Simulation summary

At the PBEsol level, In₂S (indium(I) sulfide) (space group P3̄m1) shows a cell volume V (3 atoms) of 72.68 Å³ and a volume per atom of 24.23 Å³.
At the r2SCAN level, KInO2 (space group P63/mmc) shows a unit cell volume of 116.3 Å³ and a number of formula units Z of 2.
According to HSE06, PbCd4Se5 (space group Imm2) has a unit cell volume (Z = 2) of 618.9 Å³ and a volume per atom of 30.94 Å³.
According to Stillinger-Weber (force field), CdHgSeTe (space group P3m1) has a volume of the conventional unit cell of 122.7 Å³, a number of formula units Z of 1 and a volume per atom of 30.67 Å³.
According to LDA, antifluorite sodium selenide has a unit cell volume (12 atoms) of 296.4 Å³.
At the r2SCAN level, CdPbSSe (space group Pmm2) shows a volume of the conventional unit cell of 128.2 Å³, a number of atoms in the cell of 4 and a volume per atom of 32.06 Å³.
At the r2SCAN level, lithium cadmium tantalum oxide (Li₂CdTa₂O₇) (space group I4/mmm) shows a cell volume of 279.6 Å³, a number of atoms in the cell of 24 and a volume per atom of 11.65 Å³.
According to HSE06, Cu₂Sb (dicopper antimonide) (space group Fm3̄m) has a unit cell volume of 222.6 Å³ and a number of atoms in the cell of 12.
According to PET-OMat-S (machine-learned potential), Ni₂PI (space group P6̄m2) has a unit cell volume (Z = 1) of 67.08 Å³ and a volume per atom of 16.77 Å³.
According to PBEsol, rubidium magnesium silver telluride (RbMgAgTe₂) (space group I4̄m2) has a unit cell volume (Z = 2) of 307.9 Å³.
At the r²SCAN+D3(BJ)-ATM level, Pd₃Ag intermetallic (space group Cmmm) shows a cell volume V (Z = 2) of 122.2 Å³.
At the B3LYP level, ZnMoO₄ (zinc molybdate) (space group P1̄) shows a cell volume of 550.1 Å³ and a number of atoms in the cell of 36.
According to r²SCAN+rVV10, lanthanum tin telluride (La₂SnTe) (space group C2/c) has a cell volume (Z = 8) of 1116 Å³.
At the LDA level, Ge2ScGaTe5 (space group P3m1) shows a cell volume V (9 atoms) of 234.8 Å³.
At the LDA level, Ca₄N₂HBr (space group R3̄m) shows a conventional cell volume (hexagonal axes, 24 atoms) of 406.5 Å³.
At the PBEsol level, scandium indium nitride (ScInN₂) (space group P4/mmm) shows a unit cell volume (4 atoms) of 47.61 Å³ and a volume per atom of 11.90 Å³.
At the PBEsol level, Mg₂PdAg intermetallic (space group P4/mmm) shows a conventional cell volume (4 atoms) of 66.50 Å³.
At the HSE06 level, lead tin magnesium telluride (PbSnMgTe₃) (space group Imm2) shows a conventional cell volume (Z = 2) of 373.1 Å³.
According to MACE-MPA-0+D3(BJ) (machine-learned potential), cadmium zinc sulfide (CdZn₅S₆) (space group P3m1) has a conventional cell volume of 244.5 Å³ and a number of formula units Z of 1.
At the r2SCAN level, CaTbAl₆ intermetallic (space group P6̄m2) shows a unit cell volume of 161.1 Å³, a number of formula units Z of 1 and a volume per atom of 20.14 Å³.
According to PBEsol, LiAgFeNi₃O₈ (space group R3m) has a unit cell volume (hexagonal axes) of 415.5 Å³ and a number of atoms in the cell of 42.
According to r²SCANh, potassium yttrium telluride (KYTe₂) (space group R3̄m) has a conventional cell volume (hexagonal axes) of 427.6 Å³, a number of formula units Z of 3 and a volume per atom of 35.63 Å³.
According to r2SCAN, KLi2GdAs2 (space group P-3m1) has a unit cell volume of 139.3 Å³, a number of formula units Z of 1 and a volume per atom of 23.22 Å³.
According to r2SCAN, SrRuO₄F (space group C2/m) has a unit cell volume (Z = 4) of 485.0 Å³ and a volume per atom of 17.32 Å³.